DFT results

We ran DFT-r2SCAN on monoclinic Zn3Se2S (Cc) and found that its band center of the strongest IR absorption is 207 cm⁻¹, its highest infrared intensity among the vibrational modes is 207 km/mol, its total IR intensity is 1285 km/mol and its highest longitudinal-optic (LO) polar mode frequency is 323 cm⁻¹. When ZnAl2Te2Se2 (P1) is calculated with r2SCAN+rVV10 and r2SCAN, the band center of the strongest IR absorption is 290 cm⁻¹, the highest infrared intensity among the vibrational modes is 464 km/mol, the total IR intensity is 1990 km/mol and the highest longitudinal-optic (LO) polar mode frequency is 375 cm⁻¹.